Calculated properties

Q: What does r2SCAN give for zircon-type YAsO4 (space group I41/amd, No. 141)?
A: The volume of the conventional unit cell (Z = 4) is 314.6 Å³.